BaGa2O4 [Ama2] was studied in PBEsol+D3, where its cell volume (28 atoms) equals 434.9 Å³.